Task: estimate the DFT-r2SCAN result for tetragonal Ba2In (I4/mmm, tetragonal).
Answer: volume scaling exponent of the magnetic moment 1.95

Q: What does DFT-r2SCAN give for cubic HfZrCoIr (F-43m, cubic)?
A: The volume scaling exponent of the magnetic moment is 1.05 and the incompressibility K is 177 GPa.

Q: What does DFT-r2SCAN give for tetragonal V4Ir5Al (P4/mmm, tetragonal)?
A: The volume scaling exponent of the magnetic moment is 4.50 and the incompressibility K is 268 GPa.

Q: What does DFT-r2SCAN give for trigonal TiCr3Ga2C2 (P3m1, trigonal)?
A: The volume scaling exponent of the magnetic moment is 1.41 and the incompressibility K is 136 GPa.

Q: What does DFT-r2SCAN give for CrPd9Sn2 (P4/mmm)?
A: The volume scaling exponent of the magnetic moment is 0.69 and the incompressibility K is 166 GPa.

Q: What does DFT-r2SCAN give for cubic TiFeRhIn (F-43m, cubic)?
A: The volume scaling exponent of the magnetic moment is 1.80 and the incompressibility K is 149 GPa.

Task: estimate the DFT-r2SCAN result for monoclinic Tb2FeSi2 (C2/m, monoclinic) (remark: 4f moments left out).
Answer: volume scaling exponent of the magnetic moment 0.97 and incompressibility K 91.8 GPa

Task: estimate the DFT-r2SCAN result for monoclinic MnRh2Te2Se2 (C2/m, monoclinic).
Answer: volume scaling exponent of the magnetic moment 0.30 and incompressibility K 63.6 GPa

Task: estimate the r2SCAN+rVV10 result for rhombohedral Y8CN3 (R-3m, rhombohedral).
Answer: volume scaling exponent of the magnetic moment 5.10 and incompressibility K 73.4 GPa

Q: What does DFT-r2SCAN give for tetragonal Ce5Si3 (I4/mcm, tetragonal)?
A: The volume scaling exponent of the magnetic moment is 1.96 and the incompressibility K is 55.5 GPa.

Q: What does DFT-r2SCAN give for orthorhombic LaY5Mg6 (Cmmm, orthorhombic)?
A: The volume scaling exponent of the magnetic moment is 0.80 and the incompressibility K is 40.9 GPa.

Task: estimate the DFT-r2SCAN result for MnHfN2 (I41/amd).
Answer: volume scaling exponent of the magnetic moment 0.36 and incompressibility K 183 GPa

Task: estimate the DFT-r2SCAN result for Y2MnRh3 (R-3m).
Answer: volume scaling exponent of the magnetic moment 0.65 and incompressibility K 132 GPa

Task: estimate the DFT-r2SCAN result for hexagonal V4SnC2As (P-6m2, hexagonal).
Answer: volume scaling exponent of the magnetic moment 8.40 and incompressibility K 168 GPa

Q: What does DFT-r2SCAN give for hexagonal La5Sn3Br (P63/mcm, hexagonal)?
A: The volume scaling exponent of the magnetic moment is 0.25 and the incompressibility K is 52.8 GPa.

Task: estimate the DFT-r2SCAN result for tetragonal La5Cu2Al (I4/mcm, tetragonal).
Answer: volume scaling exponent of the magnetic moment 3.93 and incompressibility K 39.4 GPa

Task: estimate the DFT-r2SCAN result for tetragonal LaMn4Sn6 (I-42m, tetragonal).
Answer: volume scaling exponent of the magnetic moment 1.26 and incompressibility K 45.2 GPa

Q: What does DFT-r2SCAN give for hexagonal TiAuIn (P63/mmc, hexagonal)?
A: The volume scaling exponent of the magnetic moment is 0.95 and the incompressibility K is 112 GPa.

Q: What does DFT-r2SCAN give for La2ScGe2 (Immm)?
A: The volume scaling exponent of the magnetic moment is 0.14 and the incompressibility K is 65.1 GPa.

Task: estimate the DFT-r2SCAN result for tetragonal BaMoFeP2 (I-4m2, tetragonal).
Answer: volume scaling exponent of the magnetic moment 0.36 and incompressibility K 83.7 GPa

Task: estimate the DFT-r2SCAN result for hexagonal Ba3Ru2TaO9 (P63/mmc, hexagonal).
Answer: volume scaling exponent of the magnetic moment 0.08 and incompressibility K 153 GPa

Q: What does DFT-r2SCAN give for monoclinic Ni6Rh2Zn (C2/m, monoclinic)?
A: The volume scaling exponent of the magnetic moment is 0.81 and the incompressibility K is 212 GPa.

Q: What does DFT-r2SCAN give for tetragonal Y2Mn3RuSi4 (P-4m2, tetragonal)?
A: The volume scaling exponent of the magnetic moment is 0.90 and the incompressibility K is 116 GPa.